formula	symmetry	theory	remark	result
orthorhombic CaAgZn	Pnma, no. 62	r²SCAN	-	cell volume V (Z = 4) 261.5 Å³; volume per atom 21.79 Å³
cubic Na	Im$\bar{3}$m, no. 229	SevenNet-0 (machine-learned potential)	-	unit-cell volume (2 atoms) 74.34 Å³
orthorhombic Mg4SSeTe2	Pmm2	PET-OMAD-S (machine-learned potential)	-	unit cell volume 227.9 Å³; number of formula units Z 1
InAl2P3	P3m1	r²SCAN	-	cell volume V (6 atoms) 133.1 Å³
cubic Y$_4$PS$_3$	Pm$\bar{3}$m, no. 221	PET-MAD-S 1.6 (machine-learned potential)	-	volume of the conventional unit cell 172.1 Å³; number of formula units Z 1
tetragonal Cd$_2$PtAg	P4/mmm, no. 123	SevenNet-l3i5 (machine-learned potential)	-	volume of the conventional unit cell (4 atoms) 74.00 Å³; volume per atom 18.50 Å³
AuCuIn2Bi4	P3m1	r²SCAN	-	unit cell volume (8 atoms) 220.0 Å³
UAu2	P6/mmm	HSE06	not the ground state; doubtful: it relaxed to a cell whose proportions differ from the given one's by over 8%	cell volume 63.55 Å³; number of formula units Z 1; volume per atom 21.18 Å³